Simulation summary

Within GFN1-xTB (tight binding), ordered Si0.5Ge0.5 (P21) is found to have a cell volume (12 atoms) of 254.8 Å³.